Calculated properties

According to r2SCAN, FeIr2Mg (Fm-3m) has a cell volume V of 223.1 Å³ and a number of atoms in the cell of 16.

According to r2SCAN+rVV10, Cs2DyErSe4 (P-3m1) has a conventional cell volume of 251.2 Å³, a number of formula units Z of 1 and a volume per atom of 31.40 Å³.

According to r2SCAN+rVV10, C14H26Cl4Hg2N2O4P2S2 (P-1) has a conventional cell volume (56 atoms) of 639.0 Å³ and a volume per atom of 11.41 Å³.

At the HSE06 level, Y2Mo4O15 (P21/c) shows a unit cell volume of 681.2 Å³ and a number of formula units Z of 2.

At the r2SCAN level, Ge2Pd2Th (I4/mmm) shows a conventional cell volume of 189.3 Å³ and a number of atoms in the cell of 10.

At the r2SCAN level, Ni6Pt (R-3) shows a unit cell volume (hexagonal axes, Z = 3) of 237.6 Å³.

At the r2SCAN level, TiPt2Au (P4/nmm) shows a cell volume V of 125.3 Å³ and a number of atoms in the cell of 8.

At the MACE-MPA-0 (machine-learned potential) level, Sr3HfTiO7 (I4mm) shows a conventional cell volume of 340.2 Å³ and a number of formula units Z of 2.